Compound  Space group  Theory  Result
TaNb10  C2/m  GFN1-xTB (tight binding)  cell volume (22 atoms) 413.9 Å³
VTeCl  C2/m, #12  rVV10  cell volume 271.5 Å³; number of atoms in the cell 12; volume per atom 22.62 Å³
Ca2PtFeN  P4/mmm, #123  MACE-MPA-0 (machine-learned potential)  cell volume 87.67 Å³; number of formula units Z 1
Cs2SnI6 double perovskite  -  rVV10  cell volume (Z = 4) 1574 Å³
PtAlSi  P4_2/mmc, #131  r²SCAN  cell volume (6 atoms) 97.44 Å³
Ba3SrW2O6F8  P1, #1  r²SCAN  cell volume 305.1 Å³; number of formula units Z 1
CoFe2O2F4  P4_2/mnm, #136  r2SCAN+U  cell volume 201.1 Å³; number of atoms in the cell 18
AgCu3As4S4  Pm, #6  GGA-PBEsol  cell volume (12 atoms) 238.6 Å³; volume per atom 19.88 Å³